Calculated properties

wurtzite GaN (P6$_{3}$mc, hexagonal), Ge–Si complex (Ge$_{Ga}$–Si$_{Ga}$) by DFT-r2SCAN → minimum energy found with respect to the nearest pair for charge +2 and defect–defect distance 4.5 Å -0.23 eV
beta-Ga$_{2}$O$_{3}$ (C2/m, monoclinic), C–In complex (C$_{O}$–In$_{Ga}$) by DFT-r2SCAN → minimum energy found with respect to the nearest pair for charge -2 and defect–defect distance 3.64 Å -0.01 eV
bixbyite In$_{2}$O$_{3}$, F–Zr complex (F$_{O}$–Zr$_{In}$) by DFT-r2SCAN → minimum energy found with respect to the nearest pair for charge +2 and defect–defect distance 3.83 Å -0.11 eV, minimum energy found with respect to the nearest pair for charge +2 and defect–defect distance 4.03 Å -0.18 eV, minimum energy found with respect to the nearest pair for charge +2 and defect–defect distance 4.28 Å -0.20 eV, minimum energy found with respect to the nearest pair for charge +2 and defect–defect distance 4.3 Å -0.20 eV, minimum energy found with respect to the nearest pair for charge +2 and defect–defect distance 4.31 Å -0.14 eV, minimum energy found with respect to the nearest pair for charge +2 and defect–defect distance 4.34 Å -0.13 eV